First-principles data

Task: estimate the the learned potential PET-MAD (on structures that it relaxed and DFT didn't) result for Mg4ThLa in F-43m (ion: H, by: interstitial).
Answer: migration barrier for interstitial H, by a learned potential 0.33 eV and migration barrier for interstitial H in all three directions, by a learned potential 0.33 eV